Task: estimate the r2SCAN meta-GGA result for Ag2CdS3SiTe [Cm].
Answer: unit-cell volume 386.7 Å³, number of atoms in the cell 16 and volume per atom 24.17 Å³

Q: What does HSE06 hybrid DFT give for OV [Pbcm]?
A: The cell volume V is 157.6 Å³ and the number of atoms in the cell is 16.

Q: What does rev-vdW-DF2 give for hexagonal Si2V?
A: The conventional cell volume (9 atoms) is 114.4 Å³.

Task: estimate the r2SCAN meta-GGA result for CoMnSe2 [P-4m2].
Answer: unit cell volume (Z = 1) 92.24 Å³ and volume per atom 23.06 Å³

Task: estimate the r2SCAN meta-GGA result for As2CdCs2Mg [P-4m2].
Answer: unit cell volume 189.0 Å³ and number of atoms in the cell 6

Task: estimate the HSE06 hybrid DFT result for La3SbTe2 [Immm].
Answer: conventional cell volume 408.6 Å³ and number of atoms in the cell 12

Task: estimate the rev-vdW-DF2 result for Pt2S3Se3V [Cm].
Answer: conventional cell volume 349.7 Å³ and number of formula units Z 2

Q: What does r2SCAN meta-GGA give for Sr9LaNi5O20 [I4]?
A: The unit cell volume (70 atoms) is 888.3 Å³ and the volume per atom is 12.69 Å³.

Q: What does HSE06 hybrid DFT give for As2CaIr2 [I4/mmm]?
A: The unit cell volume (Z = 2) is 188.9 Å³ and the volume per atom is 18.89 Å³.

Q: What does r2SCAN+rVV10 give for Na2CeYTe4 [P2/m]?
A: The conventional cell volume is 258.6 Å³, the number of atoms in the cell is 8 and the volume per atom is 32.32 Å³.

Q: What does DFT (PBEsol) give for LiO4SrV [I-4]?
A: The unit-cell volume is 188.3 Å³ and the number of atoms in the cell is 14.

Q: What does r2SCAN+rVV10 give for CdCu2PbSeTe3 [Cm]?
A: The cell volume V (16 atoms) is 465.4 Å³.